Simulation summary

* CaAsN (space group P21/m): LDA conventional cell volume (Z = 2) 105.0 Å³, volume per atom 17.51 Å³
* Ti3Nb3Al2C4 (space group #156): PBEsol unit cell volume (12 atoms) 152.8 Å³
* roquesite (CuInS2): PBEsol unit-cell volume 332.2 Å³, number of formula units Z 4, volume per atom 20.76 Å³
* IrRhZnSn (space group #216): r²SCAN-L volume of the conventional unit cell (Z = 4) 247.1 Å³
* α-Ti (space group #194): GFN1-xTB (tight binding) volume of the unit cell 36.45 Å³, number of atoms in the cell 2
* Cu3In (space group #164): WC cell volume (Z = 1) 57.18 Å³
* Ba3Pd2Bi4 (space group C2/m): r²SCAN+rVV10 cell volume V 601.6 Å³, number of atoms in the cell 18
* TaVGe2 (space group #4): r2SCAN cell volume (Z = 2) 124.3 Å³, volume per atom 15.54 Å³
* CaTi2S5 (space group C2): PBEsol conventional cell volume (Z = 6) 984.3 Å³
* YSn4O(PO4)3 (space group #173): r²SCAN+rVV10 volume of the unit cell (Z = 2) 581.7 Å³
* C11H12FIN4O3 (space group #1): r²SCAN+D3(BJ) unit cell volume 317.0 Å³, number of atoms in the cell 32
* KRbO (space group #129): HSE06 unit cell volume (6 atoms) 145.8 Å³
* NaMnVO4 (space group #63): r²SCAN+U unit-cell volume 348.6 Å³, number of atoms in the cell 28, volume per atom 12.45 Å³
* Al2Ga2NAs3 (space group #8): HSE06 cell volume (16 atoms) 308.0 Å³, volume per atom 19.25 Å³
* MgAgZn (space group #107): PBEsol volume of the conventional unit cell (Z = 2) 99.00 Å³
* CsNa2BiBr6 (space group #146): PBEsol unit cell volume (hexagonal axes, Z = 3) 1043 Å³
* Mg4SnSiO8 (space group #156): PET-OMAD-S+D3(BJ) (machine-learned potential) unit cell volume 154.2 Å³, number of atoms in the cell 14
* α-PbO2-type GeO2 (space group Pbcn): r2SCAN volume of the unit cell (12 atoms) 109.6 Å³
* Au2GeMoO6 (space group P4/nmm): r2SCAN volume of the unit cell 308.6 Å³, number of formula units Z 2, volume per atom 15.43 Å³
* Ruddlesden-Popper SrSm2Al2O7: r2SCAN volume of the unit cell (24 atoms) 274.3 Å³
* U6Ni (space group #140): r2SCAN conventional cell volume (28 atoms) 536.8 Å³, volume per atom 19.17 Å³
* C11H9ClN4O4 (space group #2): r²SCAN+rVV10 unit cell volume (58 atoms) 581.7 Å³, volume per atom 10.03 Å³
* orthorhombic CaZrO3 (space group #62): RPBE cell volume (Z = 4) 269.8 Å³
* Fe2Co2Sn (space group R-3m): LDA unit cell volume (hexagonal axes, 15 atoms) 180.4 Å³
* HfPt2P2 (space group #164): r2SCAN unit cell volume (5 atoms) 84.08 Å³
* WPtCu (space group P-6m2): SCAN+rVV10 cell volume V (Z = 1) 40.98 Å³, volume per atom 13.66 Å³
* KNa2BiF6 (space group R3): r²SCAN+rVV10 volume of the unit cell (hexagonal axes) 461.4 Å³, number of atoms in the cell 30
* BaPbSn2O6 (space group #123): WC unit-cell volume (Z = 1) 141.2 Å³
* WHfSi2 (space group P21/m): PET-OMat-S (machine-learned potential) cell volume V (8 atoms) 124.9 Å³
* ScAgGa (space group #187): HISS volume of the unit cell (Z = 1) 55.74 Å³, volume per atom 18.58 Å³
* Pb7SnSe8 (space group #123): PBEsol unit cell volume 450.7 Å³, number of atoms in the cell 16
* CoAgPtNiAl4 (space group Pmmm): PBEsol conventional cell volume 105.9 Å³, number of formula units Z 1